- VAu7 in Fm-3m: DFT-r2SCAN net moment 0.43 μB per atom
- Ti2PtAuAl2 in P-6m2: DFT-r2SCAN net moment 0.28 μB per atom